formula & space group & functional & result \\
\hline
TlRhSe2 & R-3m, #166 & r2SCAN+rVV10 & theoretical band gap 0.00 eV \\
VNbCN & P3m1, #156 & GGA-PBEsol & C13 173.8 GPa; C33 650.7 GPa; C44 104.5 GPa; isotropically averaged Drude plasma energy 4.524 eV; in-plane Drude plasma frequency 4.495 eV; bare c-axis plasma frequency ω_p,c 4.581 eV \\
MgCN2 & P6_3/mmc, #194 & HSE & ε_s 8.5 \\
orthorhombic Ca2Ge & - & r²SCAN & magnetic moment per atom 0.00 μ_B/atom \\
CsNi2As2 & I4/mmm, #139 & r2SCAN+rVV10 & magnetic moment per atom 0.00 μ_B/atom \\
ThMnAsN & P4/nmm, #129 & r²SCAN & density 8.20 g/cm^3; cohesive energy of the solid 5.64 eV per atom \\
TiVC2 & P4/mmm, #123 & GGA-PBEsol & softest optical mode frequency at q = 0 (negative if unstable) 292.2 1/cm; phonon resistivity ρ_ph perpendicular to c at T = 300 K 34.65 μΩ-cm; phonon-limited resistivity along the c axis at 300 K 20.45 μΩ-cm; electron-phonon coupling parameter 0.707; electronic mean free path ℓ at 300 K 4.328 nm \\
MgRh2Bi & Fm-3m, #225 & r²SCAN & density 10.78 g/cm^3; cohesive energy of the solid 4.00 eV per atom; DOS(E_F) 0.40 per eV per atom \\